NaLuTi2O6 (R3)
functional: HSE
remark: without LO-TO splitting
highest zone-center phonon frequency: 764 cm⁻¹